Task: estimate the GGA-PBEsol result for SrAg2AlSe4 in I222.
Answer: unit-cell volume (Z = 2) 380.8 Å³

Q: What does r2SCAN+rVV10 give for Ba2PBr in P63/mmc?
A: The unit-cell volume is 296.6 Å³ and the number of atoms in the cell is 8.

Task: estimate the mBEEF result for CrFe4Pd in F-43m.
Answer: unit-cell volume (Z = 4) 316.8 Å³

Task: estimate the HSE12s result for Hf2SnN in R3m.
Answer: unit-cell volume (hexagonal axes, Z = 3) 199.3 Å³ and volume per atom 16.61 Å³

Task: estimate the r²SCAN result for B11C12N9 in Pm.
Answer: unit-cell volume (Z = 1) 298.9 Å³

Q: What does HSE give for Cd3Se2Te in Imm2?
A: The unit-cell volume is 371.9 Å³, the number of atoms in the cell is 12 and the volume per atom is 30.99 Å³.

Q: What does PET-OMAD-S (machine-learned potential) give for Pb2CGe in R3m?
A: The unit-cell volume (hexagonal axes, 12 atoms) is 295.0 Å³ and the volume per atom is 24.58 Å³.

Task: estimate the r²SCAN result for LaTiTa3O11 in C2.
Answer: unit-cell volume (Z = 4) 823.0 Å³

Task: estimate the r2SCAN+D4 result for H3SBr in R3m.
Answer: unit-cell volume (hexagonal axes) 226.3 Å³ and number of formula units Z 3